compound, space group, method, net magnetization [μ_B/atom]
monoclinic KZnMnBr5, C2/c, r2SCAN+U+rVV10, 0.00